Calculated properties

Sr3AlO (Pm-3m)
functional: vdW-DF-C09
conventional cell volume: 133.6 Å³
number of atoms in the cell: 5

Cs1 Ir1 O2 (R-3m, No. 166)
functional: r²SCAN+rVV10
volume of the conventional unit cell (hexagonal axes, 12 atoms): 177.6 Å³
volume per atom: 14.80 Å³